1. ZnSc2As (space group Amm2, #38): r²SCAN reflectivity at 450 nm 39 %, reflectivity at 550 nm 37 %, reflectivity at 633 nm 33 %, reflectivity at 650 nm 33 %
2. ScZn3K2F12 (space group R-3m, #166): r²SCAN reflectivity at 450 nm 2 %, reflectivity at 550 nm 3 %, reflectivity at 633 nm 2 %, reflectivity at 650 nm 2 %
3. Cu3YLa (space group Cmcm, #63): r²SCAN reflectivity at 450 nm 43 %, reflectivity at 550 nm 60 %, reflectivity at 633 nm 71 %, reflectivity at 650 nm 72 %
4. ScLaSe2 (space group R3m, #160): r²SCAN reflectivity at 450 nm 14 %, reflectivity at 550 nm 17 %, reflectivity at 633 nm 36 %, reflectivity at 650 nm 40 %
5. hexagonal RuZrAs: r²SCAN reflectivity at 450 nm 51 %, reflectivity at 550 nm 51 %, reflectivity at 633 nm 53 %, reflectivity at 650 nm 53 %
6. PdNiV2 (space group P4/mmm, #123): r²SCAN reflectivity at 450 nm 60 %, reflectivity at 550 nm 57 %, reflectivity at 633 nm 58 %, reflectivity at 650 nm 59 %
7. Zr2Pd (space group I4/mcm): r²SCAN reflectivity at 450 nm 55 %, reflectivity at 550 nm 61 %, reflectivity at 633 nm 64 %, reflectivity at 650 nm 63 %
8. RuNb2Ta (space group P4/mmm, #123): r²SCAN reflectivity at 450 nm 65 %, reflectivity at 550 nm 71 %, reflectivity at 633 nm 70 %, reflectivity at 650 nm 69 %